Dy on AlP(110) / r²SCAN with HSE06 band edges (remark: this method failed a lab check: a barrier's change between two contacts on one III–V crystal; this method failed a lab check: a barrier's change between two nitrides or other such compounds on Si or Ge; 4f levels left out) / φBn 0.434 eV / φBp 1.82 eV
TiAl3 (001)/NiO (100) / r²SCAN+rVV10 with HSE06 band edges (remark: this method failed a lab check: a barrier's change between two metals on one substrate) / φBn 2.25 eV / φBp 2.38 eV
Si (001) covered by MoSi2, with Pd segregation / r²SCAN with HSE06 band edges (remark: this method failed its lab check) / φBn 0.58 eV / φBp 0.54 eV
V3Rh on AlP(110) / r²SCAN with HSE06 band edges (remark: this method failed its lab check) / φBn 0.74 eV / φBp 1.52 eV
PaN (111)/SrS (100) / r²SCAN+rVV10 with HSE06 band edges (remark: this method failed a lab check: a barrier's change between two metals on one substrate) / φBn 0.131 eV / φBp 3.29 eV
Pm-3m ScAl3(100) on R-3m CuGaO2(01-12) / r²SCAN+rVV10 with HSE06 band edges (remark: this method failed a lab check: a barrier's change between two metals on one substrate) / φBn 0.39 eV / φBp 2.05 eV
AlP (110) covered by Sb / r²SCAN with HSE06 band edges (remark: this method failed a lab check: a barrier's change between two contacts on one III–V crystal; this method failed a lab check: a barrier's change between two nitrides or other such compounds on Si or Ge) / φBn 0.70 eV / φBp 1.56 eV
AlN (0001) covered by TiNi / r²SCAN with HSE06 band edges (remark: this method failed its lab check) / φBn 2.77 eV / φBp 2.84 eV
YIn3 on c-BN(110) / r²SCAN with HSE06 band edges (remark: this method failed its lab check) / φBn 2.44 eV / φBp 3.34 eV
Fddd TiGe2(111) on Pm-3m UO3(110) / r²SCAN+rVV10 with HSE06 band edges (remark: this method failed a lab check: a barrier's change between two metals on one substrate) / φBn 0.40 eV / φBp 1.94 eV
1L MoSSe (S side down) contacted by Ag (100) / r²SCAN+rVV10 with HSE06 band edges (remark: this method failed a lab check: a barrier's change between two contacts, against spectra) / φBn 0.319 eV / φBp 1.628 eV
PtSn2 (111)/tetragonal BaTiO3 (210) / r²SCAN+rVV10 with HSE06 band edges (remark: this method failed a lab check: a barrier's change between two metals on one substrate) / φBn 0.267 eV / φBp 3.02 eV
TiAl3 (001)/HfPdSn (110) / r²SCAN+rVV10 with HSE06 band edges (remark: this method failed a lab check: a barrier's change between two metals on one substrate) / φBn 0.17 eV / φBp 0.42 eV
amorphous Ga0.8Ge0.2O1.6 on GaN / r²SCAN with hybrid band edges (remark: a learned potential made the glass; this method failed a lab check: barrier for electrons) / conduction-edge offset (barrier for electrons) 0.531 eV
corundum-structured Ga2O3 (0001)/Tl (0001) interface / r²SCAN+rVV10 with HSE06 band edges / φBn 1.17 eV
TiB (001)/Tl2O (0001) / r²SCAN+rVV10 with HSE06 band edges (remark: this method failed a lab check: a barrier's change between two metals on one substrate) / φBn -0.28 eV / φBp 1.24 eV
NbZn3 on Si(110) / r²SCAN with HSE06 band edges (remark: this method failed its lab check) / φBn 0.40 eV / φBp 0.72 eV
Ti2AlN (0001)/SiO2 (001) [P41212] / r²SCAN+rVV10 with HSE06 band edges (remark: this method failed a lab check: a barrier's change between two metals on one substrate) / φBn 2.61 eV / φBp 4.95 eV
cubic TaN (100)/HfS2 (0001) / r²SCAN+rVV10 with HSE06 band edges (remark: this method failed a lab check: a barrier's change between two metals on one substrate) / φBn 0.21 eV / φBp 1.63 eV
GaN/a-B0.7Hf0.3ON0.43 interface / r²SCAN with hybrid band edges (remark: a learned potential made the glass; this method failed a lab check: barrier for electrons) / conduction-edge offset (barrier for electrons) 2.742 eV
IrO2 (100)/hexagonal MoTe2 (0001) / r²SCAN+rVV10 with HSE06 band edges (remark: this method failed a lab check: a barrier's change between two metals on one substrate) / φBn 0.56 eV / φBp 0.65 eV
Re (10-10)/MgTe2O5 (010) / r²SCAN+rVV10 with HSE06 band edges (remark: this method failed a lab check: a barrier's change between two metals on one substrate) / φBn 2.15 eV / φBp 1.12 eV
AlN (000-1) covered by RhIn / r²SCAN with HSE06 band edges (remark: this method failed its lab check) / φBn 3.69 eV / φBp 1.92 eV
tetragonal YSi2 (001)/CdSnAs2 (100) / r²SCAN+rVV10 with HSE06 band edges (remark: this method failed a lab check: a barrier's change between two metals on one substrate) / φBn -0.28 eV / φBp 0.47 eV